| Compound | Symmetry | Functional | Result |
|---|---|---|---|
| CuCd2ScS4 | I-42m | DFT-PBEsol | volume of the conventional unit cell 358.7 Å³; number of atoms in the cell 16 |
| Nb2NiAl8 | P4/mmm | DFT-PBEsol | conventional cell volume (11 atoms) 169.1 Å³; volume per atom 15.37 Å³ |
| MgCdO2 | I-42d | PET-MAD-S 1.6 (machine-learned potential) | volume of the unit cell 221.3 Å³; number of atoms in the cell 16; volume per atom 13.83 Å³ |
| C2N2S | Cmce | r²SCAN+rVV10 | volume of the conventional unit cell (Z = 8) 766.8 Å³; volume per atom 19.17 Å³ |
| kesterite-type Cu2ZnSiTe4 | - | DFT-r2SCAN | unit cell volume (Z = 2) 425.1 Å³; volume per atom 26.57 Å³ |
| LaCoNiAs2 | I-4m2 | DFT-r2SCAN | cell volume V (10 atoms) 176.5 Å³ |
| ordered InP0.25As0.75 | Pmm2 | GFN1-xTB (tight binding) | unit cell volume (8 atoms) 221.4 Å³; volume per atom 27.68 Å³ |
| NiCr3O7 | R-3 | PBE+U | unit cell volume (hexagonal axes) 759.7 Å³; number of formula units Z 6 |
| CdPbSe2 | P4/mmm | SevenNet-0 (machine-learned potential) | volume of the unit cell (Z = 1) 108.0 Å³ |
| Sr3La4O9 | R3 | BEEF-vdW | unit cell volume (hexagonal axes, Z = 3) 919.1 Å³ |
| Zr4Ti2NbBi | Amm2 | DFT-r2SCAN | unit cell volume (16 atoms) 339.5 Å³; volume per atom 21.22 Å³ |
| ErIrSn | P-62m | DFT-r2SCAN | unit cell volume (9 atoms) 185.4 Å³; volume per atom 20.60 Å³ |
| Mg3Co2Ga3 | Pnma | DFT-r2SCAN | volume of the conventional unit cell (32 atoms) 530.6 Å³ |
| Mo4SiGe | I422 | DFT (LDA) | unit-cell volume 172.2 Å³; number of formula units Z 2 |
| MgZn2O3 | P3m1 | rigid-ion Morse (force field) | unit-cell volume (Z = 2) 141.2 Å³; volume per atom 11.77 Å³ |
| chalcopyrite CuGaSe2 | I-42d | r²SCAN0 | unit-cell volume (Z = 4) 347.5 Å³ |